CoCrWO6 (space group No. 102) | r²SCAN+U | vib. entropy (50 K) 4.5 J/(mol K) | vib. entropy (100 K) 23.4 J/(mol K) | vib. entropy (200 K) 79.2 J/(mol K) | vib. entropy (298 K) 135.0 J/(mol K) | vib. entropy (600 K) 263.7 J/(mol K) | vib. entropy (1000 K) 371.7 J/(mol K)
GaSiTe (space group No. 166) | r²SCAN+rVV10 | CV,m at 50 K 22.8 J/(mol K) | CV,m at 100 K 42.9 J/(mol K) | CV,m at 200 K 61.2 J/(mol K) | CV,m at 298 K 67.8 J/(mol K) | CV,m at 600 K 72.9 J/(mol K) | CV,m at 1000 K 74.1 J/(mol K)
Pu2TeF3 (space group No. 12) | r²SCAN | convex hull distance ΔE_hull 37 meV atom⁻¹ | cohesive energy of the solid 5.15 eV per atom | density of states at the Fermi level 0.55 per eV per atom | unrenormalised electronic heat capacity coefficient 7.86 mJ/(mol K²) | volumetric mass density 9.60 g/cm³ | energy of formation including the spin-orbit interaction -3.185 eV per atom
Ba4ZrN4 (space group No. 2) | r²SCAN | vib. entropy (50 K) 46.8 J/(mol K) | vib. entropy (100 K) 117.0 J/(mol K) | vib. entropy (200 K) 224.1 J/(mol K) | vib. entropy (298 K) 300.6 J/(mol K) | vib. entropy (600 K) 447.3 J/(mol K) | vib. entropy (1000 K) 558.9 J/(mol K)